zinc-blende HgSe (F-43m) was studied in DFT (LDA), where its unit cell volume equals 225.2 Å³, its number of formula units Z equals 4 and its volume per atom equals 28.14 Å³.
TiRe₃S₄Te₄ (#160) was studied in DFT-r2SCAN, where its unit cell volume (hexagonal axes, Z = 3) equals 808.3 Å³ and its volume per atom equals 22.45 Å³.
Within DFT-r2SCAN, CsB₂AsO₆ (#33) is found to have a unit cell volume (Z = 4) of 569.2 Å³ and a volume per atom of 14.23 Å³.
Sc₂MnAgC (#123) was studied in DFT-r2SCAN, where its unit cell volume (5 atoms) equals 81.78 Å³.